formula	symmetry	case	method	remark	result
Cu2TiN2	P-3m1	-	r²SCAN	-	electronic DOS in a window of about ±0.2 eV centered on the Fermi energy 0.184 states/eV per atom; Voigt–Reuss–Hill shear modulus 93.60 GPa; E_Hill 241.5 GPa; stiffness matrix element C11 379.5 GPa; stiffness matrix element C12 123.5 GPa; stiffness matrix element C13 132.2 GPa
Y2N	R-3m	-	r²SCAN+SOC	-	electronic DOS in a window of about ±0.2 eV centered on the Fermi energy 0.650 states/eV per atom; avg. Fermi velocity vF 3.465 10⁵ m/s
Sn4SbAs2	I-42m, no. 121	-	LDA	-	electronic DOS in a window of about ±0.2 eV centered on the Fermi energy 0.366 states/eV per atom
AgTi4	I4/mmm, no. 139	under +4.5% shear between [100] and [001]	LDA	-	electronic DOS in a window of about ±0.2 eV centered on the Fermi energy 1.185 states/eV per atom; strain energy per atom 6.779 meV per atom; stress in shear 3.036 GPa
BaCo2Ga5	Immm	(010) surface, 17.2 Å film	GGA-PBEsol	-	electronic DOS in a window of about ±0.2 eV centered on the Fermi energy 0.605 states/eV per atom
VRh	Cmmm, no. 65	+4.5% equibiaxial strain in (100), other strain components zero	HSE	-	electronic DOS in a window of about ±0.2 eV centered on the Fermi energy 0.281 states/eV per atom; avg. Fermi velocity vF 3.227 10⁵ m/s; strain energy per atom 88.91 meV per atom; average in-plane stress (tensile positive) 21.39 GPa
Zr3TiC2Sn2	P3m1, no. 156	-	mTASK	-	electronic DOS in a window of about ±0.2 eV centered on the Fermi energy 0.381 states/eV per atom
Pb2Si3Ge5	R3m	-	GGA-PBEsol	-	electronic DOS in a window of about ±0.2 eV centered on the Fermi energy 0.154 states/eV per atom
TiZn3	P63/mmc, no. 194	-	mBEEF	-	electronic DOS in a window of about ±0.2 eV centered on the Fermi energy 0.453 states/eV per atom
La2Ni3	Cmce, no. 64	+2% uniaxial deformation along [001]	r²SCAN	-	electronic DOS in a window of about ±0.2 eV centered on the Fermi energy 0.803 states/eV per atom; strain energy per atom 0.828 meV per atom; uniaxial stress σ (positive in tension) 0.691 GPa
Nb2C (niobium hemicarbide)	P-3m1, no. 164	-2.4% uniaxial deformation along [0001]	GGA-PBEsol	-	electronic DOS in a window of about ±0.2 eV centered on the Fermi energy 0.545 states/eV per atom; avg. Fermi velocity vF 3.160 10⁵ m/s; strain energy per atom 9.752 meV per atom; uniaxial stress σ (positive in tension) -9.049 GPa
Co3Rh	Pm-3m, no. 221	-	LDA (VWN)	-	electronic DOS in a window of about ±0.2 eV centered on the Fermi energy 1.471 states/eV per atom; avg. Fermi velocity vF 2.917 10⁵ m/s; spin polarization around the Fermi energy -40.05 %; maximum local spin moment 1.685 Bohr magnetons
Cu3Ir4Ge2	P-3m1	-	HISS	-	electronic DOS in a window of about ±0.2 eV centered on the Fermi energy 0.325 states/eV per atom
VMo	Fd-3m, no. 227	(110) face, d_slab = 4.3 Å	GGA-PBEsol	-	electronic DOS in a window of about ±0.2 eV centered on the Fermi energy 1.550 states/eV per atom
BiInSb2Te6	Imm2, no. 44	-	GGA-PBEsol	doubtful	electronic DOS in a window of about ±0.2 eV centered on the Fermi energy 0.461 states/eV per atom
Nb5Ta	P-62m, no. 189	-	r²SCAN-L	-	electronic DOS in a window of about ±0.2 eV centered on the Fermi energy 1.393 states/eV per atom
Cu4Sn	I4/m	+0.8% biaxial strain in the (001) plane	GGA-PBEsol	-	electronic DOS in a window of about ±0.2 eV centered on the Fermi energy 0.260 states/eV per atom; strain energy per atom 0.454 meV per atom; average in-plane stress (tensile positive) 0.549 GPa
Nb3Co2Al3	P-62m, no. 189	-	GGA-PBEsol	-	electronic DOS in a window of about ±0.2 eV centered on the Fermi energy 0.715 states/eV per atom; spin polarization around the Fermi energy 0.81 %; Voigt–Reuss–Hill shear modulus 77.21 GPa; E_Hill 201.0 GPa; stiffness matrix element C11 269.1 GPa; stiffness matrix element C12 109.5 GPa
1T-tantalum(IV) selenide	P-3m1, no. 164	-	HSE06+D3(BJ)	-	electronic DOS in a window of about ±0.2 eV centered on the Fermi energy 0.407 states/eV per atom; avg. Fermi velocity vF 6.687 10⁵ m/s
ScCo3B2	P6/mmm, no. 191	-	LDA	-	electronic DOS in a window of about ±0.2 eV centered on the Fermi energy 0.518 states/eV per atom
HfZr4CN4	R3m, no. 160	uniaxial [1-100] strain of +1.5%, laterally clamped	r²SCAN	-	electronic DOS in a window of about ±0.2 eV centered on the Fermi energy 0.304 states/eV per atom; strain energy per atom 3.649 meV per atom; uniaxial stress σ (positive in tension) 6.657 GPa
Mg4RhAg	P4/mmm, no. 123	-	HSE	-	electronic DOS in a window of about ±0.2 eV centered on the Fermi energy 0.226 states/eV per atom
TiFeGa	I4mm	on the lattice of VFeGa	BLYP	-	electronic DOS in a window of about ±0.2 eV centered on the Fermi energy 1.037 states/eV per atom; avg. Fermi velocity vF 2.005 10⁵ m/s
BaIrO2	Cmcm, no. 63	-	rVV10+SOC	-	electronic DOS in a window of about ±0.2 eV centered on the Fermi energy 0.407 states/eV per atom
MgZnSn	P63/mmc, no. 194	-	HSEsol	-	electronic DOS in a window of about ±0.2 eV centered on the Fermi energy 0.364 states/eV per atom
TiVGe	P4/nmm, no. 129	(001) face, d_slab = 7.0 Å	MVS	-	electronic DOS in a window of about ±0.2 eV centered on the Fermi energy 0.883 states/eV per atom; spin polarization around the Fermi energy 55.75 %; maximum local spin moment 0.772 Bohr magnetons
NiPd3InBi	P3m1, no. 156	-	GGA-PBEsol	-	electronic DOS in a window of about ±0.2 eV centered on the Fermi energy 0.576 states/eV per atom
HfWCu4	F-43m, no. 216	cell parameters taken from HfWZn4	r²SCAN	-	electronic DOS in a window of about ±0.2 eV centered on the Fermi energy 0.802 states/eV per atom; spin polarization around the Fermi energy -6.61 %
FeAu4	-	(101) film, about 8 Å thick ({551} on the underlying cubic axes), with Cu for the outermost Au	GGA-PBEsol	-	electronic DOS in a window of about ±0.2 eV centered on the Fermi energy 0.654 states/eV per atom; spin polarization around the Fermi energy -44.82 %; maximum local spin moment 2.990 Bohr magnetons
Nb2Co3Cu	R-3m	-	LAK	-	electronic DOS in a window of about ±0.2 eV centered on the Fermi energy 1.111 states/eV per atom
Co4Al3Ga	P4/mmm	at 10 GPa	AM05	-	electronic DOS in a window of about ±0.2 eV centered on the Fermi energy 0.472 states/eV per atom
Ca2Cu3Si	R-3m, no. 166	-	HISS	-	electronic DOS in a window of about ±0.2 eV centered on the Fermi energy 0.351 states/eV per atom